{"formula": "C11H14N2O3Pt", "sg": "P-1", "xc": "r2SCAN+rVV10", "C 2p orbital occupancy per atom": 2.7, "carbon 2p band centre (filled states only, valence band top at zero) [eV]": -5.67, "O 2p orbital occupancy per atom": 4.5, "oxygen 2p band centre (filled states only, valence band top at zero) [eV]": -4.69}
{"formula": "Al2Ag2Se2TeS", "sg": "P1", "case": "at 4 GPa", "xc": "GGA-PBEsol", "remark": "without LO-TO splitting", "top zone-centre optical mode [1/cm]": 437}